Ag3BiS3 (R3c), (11-20) surface, ending in Ag over AgS2; r2SCAN; outward shift δz of outer Ag atoms with respect to mid-slab: -0.75 angstrom
BaNiF$_{4}$(110) (Cmc2$_{1}$), F-terminated, with Ba beneath; r2SCAN+U; outward shift δz of outer F atoms with respect to mid-slab: -0.20 angstrom
IrGe(101) (Pnma), Ge-terminated, with Ir$_{2}$Ge beneath; r2SCAN; outward shift δz of outer Ge atoms with respect to mid-slab: -0.11 angstrom
half-Heusler VRuSb (F-43m), (110) surface, ending in VRuSb over VRuSb; r2SCAN; outward shift δz of outer V atoms with respect to mid-slab: -0.22 angstrom; outward shift δz of outer Ru atoms with respect to mid-slab: -0.20 angstrom; outward shift δz of outer Sb atoms with respect to mid-slab: 0.28 angstrom
rutile TiO$_{2}$(110), O-terminated, with Ti$_{2}$O$_{2}$ beneath; r2SCAN; outward shift δz of outer O atoms with respect to mid-slab: 0.05 angstrom
CaSi3 (I4/mmm), (100) surface, ending in 4 Si over Si; r2SCAN; outward shift δz of outer Si atoms with respect to mid-slab: -0.31 angstrom
K2AuSb (Cmcm), (310) surface, ending in half a plane of K over Sb, half a plane of K and 2 Au; r2SCAN+rVV10; outward shift δz of outer K atoms with respect to mid-slab: -0.32 angstrom
alpha-Ta$_{3}$P(001), terminated by half a layer of TaP, with 2 Ta beneath; r2SCAN; outward shift δz of outer P atoms with respect to mid-slab: 0.00 angstrom; outward shift δz of outer Ta atoms with respect to mid-slab: -0.29 angstrom